DFT results

Calculations on indium(III) selenide (P31m) with r2SCAN+rVV10 yield a volume of the unit cell of 553.6 Å³ and a number of formula units Z of 4. Calculations on Mg3AgGa2Al3 (P-62m) with vdW-DF3-opt1 yield a volume of the unit cell of 163.8 Å³, a number of atoms in the cell of 9 and a volume per atom of 18.20 Å³. With PBEsol, we obtain for HfZr (P-3m1) (remark: doubtful) a unit cell volume of 130.6 Å³, a number of formula units Z of 3 and a volume per atom of 21.77 Å³. Calculations on ZrTiNbGa (Cmm2) with HSE06 yield a cell volume V of 145.3 Å³, a number of atoms in the cell of 8 and a volume per atom of 18.16 Å³. With r²SCAN, we obtain for WSO2 (P4/mmm) a cell volume V (4 atoms) of 68.16 Å³. Calculations on NaAgPbSe2 (P2/c) with SevenNet-l3i5 (machine-learned potential) yield a volume of the unit cell of 287.8 Å³ and a number of atoms in the cell of 10. With r2SCAN+rVV10, we obtain for copper indium diselenide (Pbam) a volume of the unit cell (Z = 4) of 386.7 Å³. With r²SCAN, we obtain for Ba5Hg2C (I4/mmm) a volume of the conventional unit cell of 625.0 Å³ and a number of atoms in the cell of 16. With SevenNet-l3i5 (machine-learned potential), we obtain for ScGa3O6 (Cm) a conventional cell volume (20 atoms) of 231.3 Å³. With r²SCAN, we obtain for TaW2Al6 (C222) a volume of the conventional unit cell of 281.3 Å³ and a number of formula units Z of 2. With r²SCAN, we obtain for W2Fe3Co (P6_3/mmc) a unit cell volume (12 atoms) of 152.4 Å³. Calculations on iron (Fm-3m) with PBE (remark: doubtful) yield a conventional cell volume (4 atoms) of 40.97 Å³.